{"formula": "MnGe4Te5", "sg": "Pmn21", "xc": "r2SCAN", "magnetic moment per formula unit [μB]": 0.00}
{"formula": "Ti2Fe2Ir2SnAl", "sg": "P-4m2", "xc": "PBEsol+SOC", "remark": "another spin order may be lower", "magnetic moment per formula unit [μB]": 1.00}
{"formula": "Ta3N4H", "sg": "R-3m", "xc": "r2SCAN+rVV10", "magnetic moment per formula unit [μB]": 0.00}
{"formula": "plumboselite (Pb3O2(SeO3))", "xc": "r2SCAN+rVV10", "magnetic moment per formula unit [μB]": 0.00}
{"formula": "TiSeF8", "sg": "P212121", "xc": "r2SCAN+rVV10", "magnetic moment per formula unit [μB]": 0.00}
{"formula": "G-phase Zr6Co16Ge7", "xc": "PBE", "magnetic moment per formula unit [μB]": 0.00}
{"formula": "CuCoS4", "sg": "P21/c", "xc": "r2SCAN", "remark": "the magnetic order is undecided", "magnetic moment per formula unit [μB]": 0.42}
{"formula": "antiperovskite Nd3InN", "xc": "r2SCAN+rVV10", "remark": "4f moments left out", "magnetic moment per formula unit [μB]": 0.00}
{"formula": "Ti5Te6Se2", "sg": "C2/m", "xc": "PBEsol", "remark": "other calculations of this phase find no net moment", "magnetic moment per formula unit [μB]": 0.89}
{"formula": "BaO3", "sg": "Aea2", "xc": "r2SCAN", "magnetic moment per formula unit [μB]": 0.00}
{"formula": "IrPt5Ni3", "sg": "P31m", "xc": "PBEsol", "remark": "another spin order may be lower", "magnetic moment per formula unit [μB]": 3.25}
{"formula": "Li2CdSn", "sg": "Fm-3m", "xc": "r2SCAN", "magnetic moment per formula unit [μB]": 0.00}